DFT results

r²SCAN with spin–orbit coupling run on Nb2O3 [#148] (remark: The undoped crystal's own electrons and holes change the coefficient by 10 μV/K or more up to 10¹⁸ per cm³ at 300 K, up to 10²⁰ at 600 K and up to 10²⁰ at 900 K, and the second set's often at heavier doping and lower temperature too. Those values hang on the gap, and on giving electrons and holes the same relaxation time. r2SCAN usually makes a gap too narrow. HSE06 gives these bands a gap of 0.49 eV) finished: intrinsic electrical conductivity in the a direction divided by the relaxation time at room temperature = 0.062 ×10¹⁸ per Ω m s, intrinsic electrical conductivity in the a direction divided by the relaxation time at 600 K = 1.3 ×10¹⁸ per Ω m s, intrinsic electrical conductivity in the a direction divided by the relaxation time at 900 K = 3.7 ×10¹⁸ per Ω m s, σcc/τ at zero doping and T = 300 K = 0.042 ×10¹⁸ per Ω m s, σcc/τ at zero doping and T = 600 K = 0.86 ×10¹⁸ per Ω m s, σcc/τ at zero doping and T = 900 K = 2.5 ×10¹⁸ per Ω m s
r²SCAN with spin–orbit coupling run on C5H4Cl2Cu3N3 [#11] (remark: The undoped crystal's own electrons and holes change the coefficient by 10 μV/K or more up to 10¹⁸ per cm³ at 600 K and up to 10²⁰ at 900 K, and the second set's often at heavier doping and lower temperature too. Those values, of which some even have their sign reversed, hang on the gap, and on giving electrons and holes the same relaxation time. r2SCAN usually makes a gap too narrow. HSE06 gives these bands a gap of 2.11 eV; The holes are so heavy that they may hop rather than move in bands, which the calculation assumes) finished: electrical conductivity per relaxation time σ/τ of the undoped material at 600 K = 0.0016 ×10¹⁸ per Ω m s, electrical conductivity per relaxation time σ/τ of the undoped material at 900 K = 0.038 ×10¹⁸ per Ω m s
r²SCAN with spin–orbit coupling run on Sr2CuGaO3S [P4/nmm] (remark: The undoped crystal's own electrons and holes change the coefficient by 10 μV/K or more up to 10¹⁸ per cm³ at 900 K, and the second set's often at heavier doping and lower temperature too. Those values hang on the gap, and on giving electrons and holes the same relaxation time. r2SCAN usually makes a gap too narrow. HSE06 gives these bands a gap of 2.05 eV) finished: electrical conductivity per relaxation time σ/τ of the undoped material at 600 K = 6.7e-05 ×10¹⁸ per Ω m s, electrical conductivity per relaxation time σ/τ of the undoped material at 900 K = 0.0050 ×10¹⁸ per Ω m s
HSE06 with spin–orbit coupling run on CuAu-ordered InGaP2 [P-4m2] finished: intrinsic electrical conductivity in the a direction divided by the relaxation time at 900 K = 0.00010 ×10¹⁸ per Ω m s, σcc/τ at zero doping and T = 900 K = 8.4e-05 ×10¹⁸ per Ω m s
HSE06 with spin–orbit coupling run on CuHfScSe4 [#74] finished: σcc/τ at zero doping and T = 300 K = 9.4e-05 ×10¹⁸ per Ω m s, σcc/τ at zero doping and T = 600 K = 0.026 ×10¹⁸ per Ω m s, σcc/τ at zero doping and T = 900 K = 0.22 ×10¹⁸ per Ω m s
r²SCAN with spin–orbit coupling run on MoTe8W3 [#187] (remark: The undoped crystal's own electrons and holes change the coefficient by 10 μV/K or more up to 10¹⁸ per cm³ at 600 K and up to 10¹⁹ at 900 K, and the second set's often at heavier doping and lower temperature too. Those values hang on the gap, and on giving electrons and holes the same relaxation time. r2SCAN usually makes a gap too narrow) finished: intrinsic electrical conductivity in the a direction divided by the relaxation time at 600 K = 0.013 ×10¹⁸ per Ω m s, intrinsic electrical conductivity in the a direction divided by the relaxation time at 900 K = 0.22 ×10¹⁸ per Ω m s
r²SCAN with spin–orbit coupling run on AuITe [#14] (remark: The undoped crystal's own electrons and holes change the coefficient by 10 μV/K or more up to 10¹⁸ per cm³ at 600 K and up to 10¹⁹ at 900 K, and the second set's often at heavier doping and lower temperature too. Those values hang on the gap, and on giving electrons and holes the same relaxation time. r2SCAN usually makes a gap too narrow. HSE06 gives these bands a gap of 1.15 eV) finished: intrinsic conductivity normalised by the scattering time τ along the axis of highest σ at 600 K = 0.0031 ×10¹⁸ per Ω m s, intrinsic conductivity normalised by the scattering time τ along the axis of highest σ at 900 K = 0.081 ×10¹⁸ per Ω m s, undoped electrical conductivity normalised by relaxation time τ (second principal axis, 600 K) = 0.0030 ×10¹⁸ per Ω m s, undoped electrical conductivity normalised by relaxation time τ (second principal axis, 900 K) = 0.077 ×10¹⁸ per Ω m s, undoped conductivity-to-relaxation-time ratio in the third most conductive principal direction at 600 K = 0.0012 ×10¹⁸ per Ω m s, undoped conductivity-to-relaxation-time ratio in the third most conductive principal direction at 900 K = 0.037 ×10¹⁸ per Ω m s
r²SCAN with spin–orbit coupling run on C5H5N2NaO4 [#2] finished: electrical conductivity per relaxation time σ/τ of the undoped material at 900 K = 3.4e-05 ×10¹⁸ per Ω m s
r²SCAN with spin–orbit coupling run on Ag2Ti4O9 [C2/m] finished: electrical conductivity per relaxation time σ/τ of the undoped material at 900 K = 4.9e-05 ×10¹⁸ per Ω m s
r²SCAN with spin–orbit coupling run on AgInO5Se [#15] (remark: The undoped crystal's own electrons and holes change the coefficient by 10 μV/K or more up to 10¹⁹ per cm³ at 900 K, and the second set's often at heavier doping and lower temperature too. Those values, of which some even have their sign reversed, hang on the gap, and on giving electrons and holes the same relaxation time. r2SCAN usually makes a gap too narrow. HSE06 gives these bands a gap of 2.26 eV) finished: intrinsic conductivity normalised by the scattering time τ along the axis of highest σ at 600 K = 0.00038 ×10¹⁸ per Ω m s, intrinsic conductivity normalised by the scattering time τ along the axis of highest σ at 900 K = 0.022 ×10¹⁸ per Ω m s, undoped electrical conductivity normalised by relaxation time τ (second principal axis, 600 K) = 0.00036 ×10¹⁸ per Ω m s, undoped electrical conductivity normalised by relaxation time τ (second principal axis, 900 K) = 0.021 ×10¹⁸ per Ω m s, undoped conductivity-to-relaxation-time ratio in the third most conductive principal direction at 600 K = 0.00028 ×10¹⁸ per Ω m s, undoped conductivity-to-relaxation-time ratio in the third most conductive principal direction at 900 K = 0.016 ×10¹⁸ per Ω m s
r²SCAN with spin–orbit coupling run on CuCd2GaSe4 [I-42m] (remark: The undoped crystal's own electrons and holes change the coefficient by 10 μV/K or more up to 10¹⁸ per cm³ at 600 K and up to 10¹⁹ at 900 K, and the second set's often at heavier doping and lower temperature too. Those values, of which some even have their sign reversed, hang on the gap, and on giving electrons and holes the same relaxation time. r2SCAN usually makes a gap too narrow. HSE06 gives these bands a gap of 1.29 eV) finished: electrical conductivity per relaxation time σ/τ of the undoped material at room temperature = 3.3e-05 ×10¹⁸ per Ω m s, electrical conductivity per relaxation time σ/τ of the undoped material at 600 K = 0.023 ×10¹⁸ per Ω m s, electrical conductivity per relaxation time σ/τ of the undoped material at 900 K = 0.26 ×10¹⁸ per Ω m s
r²SCAN with spin–orbit coupling run on O6PdPt2Zn [#65] (remark: The undoped crystal's own electrons and holes change the coefficient by 10 μV/K or more up to 10¹⁹ per cm³ at 900 K, and the second set's often at heavier doping and lower temperature too. Those values hang on the gap, and on giving electrons and holes the same relaxation time. r2SCAN usually makes a gap too narrow. HSE06 gives these bands a gap of 2.18 eV) finished: intrinsic electrical conductivity in the a direction divided by the relaxation time at 600 K = 0.00022 ×10¹⁸ per Ω m s, intrinsic electrical conductivity in the a direction divided by the relaxation time at 900 K = 0.0085 ×10¹⁸ per Ω m s, σb/τ (undoped, 600 K) = 0.00034 ×10¹⁸ per Ω m s, σb/τ (undoped, 900 K) = 0.015 ×10¹⁸ per Ω m s, σcc/τ at zero doping and T = 600 K = 0.0024 ×10¹⁸ per Ω m s, σcc/τ at zero doping and T = 900 K = 0.10 ×10¹⁸ per Ω m s